| Crystal | Symmetry | Functional | Result |
|---|---|---|---|
| RhNb4S8 | P63/mmc | DFT-r2SCAN | EFG V<sub>zz</sub> (Rh) 1.68 ×10²¹ V/m²; EFG asymmetry (Rh) 0.00 |
| trigonal NaGd(SO<sub>4</sub>)<sub>2</sub>·H<sub>2</sub>O | P3<sub>2</sub>21, no. 154 | DFT-r2SCAN | EFG V<sub>zz</sub> (Na) -0.95 ×10²¹ V/m²; EFG asymmetry (Na) 0.58; Na quadrupolar coupling constant C<sub>Q</sub> (absolute value) 2.39 MHz; maximum sodium nuclear quadrupole resonance (NQR) frequency 1.26 MHz; EFG V<sub>zz</sub> (Gd) 5.20 ×10²¹ V/m²; EFG asymmetry (Gd) 0.77 |